Compound  Symmetry  Method  Result
As3S6Br  No. 1  r2SCAN+D4  unit-cell volume (10 atoms) 281.8 Å³; volume per atom 28.18 Å³
Sr6Ag3Zn  P21/m  r²SCAN  unit-cell volume (Z = 2) 745.2 Å³
Sn2Sb2SeTe4  No. 8  GGA-PBEsol  unit-cell volume (Z = 2) 565.6 Å³
AlO (aluminium monoxide)  No. 139  SCAN  unit-cell volume (8 atoms) 101.3 Å³
K2La2PaSe6  No. 12  r2SCAN+rVV10  unit-cell volume 743.8 Å³; number of formula units Z 2
OsAlO4  No. 14  DFT-LDA  unit-cell volume (12 atoms) 114.9 Å³
In4Sb3Bi  No. 215  r²SCAN  unit-cell volume 288.5 Å³; number of atoms in the cell 8
ScPt2In  P4/mmm  GGA-PBEsol  unit-cell volume 69.20 Å³; number of atoms in the cell 4; volume per atom 17.30 Å³